DFT results

[r2SCAN meta-GGA] orthorhombic ZrMgY (space group Pmmn): formation energy = 0.0 eV/atom
[r2SCAN meta-GGA] hexagonal ZnRhLa (space group P-62m): permittivity at 633 nm (ε1) = -0.29, permittivity at 633 nm (ε2) = 21
[PBEsol+DMFT] monoclinic CuCa2S3 (space group C2/m): largest lasting moment of a d shell in the paramagnet = 0.008 μB, largest instantaneous moment of a d shell = 0.388 μB, mass enhancement of the quasiparticles = 1.003
[r2SCAN+rVV10] tetragonal Cs2GeI2Br2 (space group I4/mmm): nearest neighbours (Ge–Br) = 2.77 Å, nearest neighbours (Ge–I) = 3.02 Å, nearest neighbours (Cs–Br) = 3.74 Å